DFT results

Al5B2P7 (Cm), neutral Al vacancy (V_Al) (site 1 of 3), 28-atom host supercell, chemical potentials taken from the elemental phases | PBEsol (remark: doubtful: it relaxed to a cell whose proportions differ from the given one's by over 8%) | ΔEf: 3.17 eV